LDA run on rhombohedral CoMo₂PtSi₂ (space group R-3m) finished: unit cell volume (hexagonal axes) = 278.7 Å³, number of atoms in the cell = 18
r2SCAN+U run on trigonal FeO₆PaPt (space group P-31c) finished: unit cell volume = 215.5 Å³, number of atoms in the cell = 18
RPBE run on HfNbC2 (space group P4/mmm) finished: unit cell volume = 48.27 Å³, number of formula units Z = 1
PBEsol, at 300 K with vibrations, on the crystal relaxed again in that run on B1 CTi finished: unit cell volume = 79.92 Å³, number of atoms in the cell = 8, volume per atom = 9.990 Å³
HSE06 run on monazite-type AsBiO₄ finished: unit cell volume (Z = 4) = 328.3 Å³
r2SCAN-L run on cubic AuPt₂ (space group Fd-3m) finished: unit cell volume = 420.0 Å³, number of atoms in the cell = 24
r2SCAN run on orthorhombic SSeY (space group Immm) finished: unit cell volume (12 atoms) = 287.8 Å³, volume per atom = 23.98 Å³
r2SCAN run on cubic SrF2 (space group Fm-3m) finished: unit cell volume = 194.8 Å³, number of atoms in the cell = 12